According to vdW-DF2, Ag2CuIn4 (space group C2/m, #12) (at a pressure of 1 GPa) has a calculated band gap of 0.0 eV.

According to r2SCAN, AlAsS2 (space group P2/c) (at 1.5 GPa) has a calculated band gap of 0.0 eV.

At the DD-RSH-CAM with spin-orbit coupling level, Pb2YSbO6 (space group C2/c) shows a calculated band gap of 4.3 eV.

At the r2SCAN+U level, ZnMnF5 (space group P21/c) shows a calculated band gap of 2.1 eV.

According to HSE06, Ac2BiH3 (space group C2/m, #12) has a calculated band gap of 1.1 eV.

According to HSE03+SOC, VW3N4 (space group Amm2) (on the lattice of TaW3N4) has a calculated band gap of 0.0 eV.

At the GW (G0W0@r2SCAN) level, KBaP (space group F-43m) (-2.4% biaxial strain in the (110) plane) shows a calculated band gap of 2.0 eV.

At the r2SCAN+rVV10 level, C10H3Cl6NO (space group P21) shows a calculated band gap of 3.1 eV.

At the HSE06 level, PbGe(BO3)2 (space group R-3, #148) shows a calculated band gap of 5.4 eV.

At the rev-vdW-DF2 level, rock-salt europium monoxide shows a calculated band gap of 0.0 eV. When EuO (Fm-3m) is measured, the band gap is 1.12 eV (between 4f and 5d states).

At the DD-PBE0 level, HfGe7N8O4 (space group Imm2, #44) shows a calculated band gap of 1.6 eV.

According to HSE06, WCo2Zn (space group P4/mmm, #123) (-0.8% (001) biaxial strain) has a calculated band gap of 0.0 eV.